Calculated properties

When Li3Ni3TiO8 (space group C2/m, No. 12) is calculated with r²SCAN+U, the highest magnetic moment on any atom is 1.66 Bohr magnetons, the net magnetization is 0.25 T and the energy of the lowest non-ferromagnetic order relative to the ferromagnetic state is 4 meV per magnetic atom.